- Sn2Au2Ca (space group C2/m): HSE06 cell volume (10 atoms) 245.5 Å³, volume per atom 24.55 Å³
- Zn3Ta (space group Pm-3m): LDA cell volume (4 atoms) 55.72 Å³, volume per atom 13.93 Å³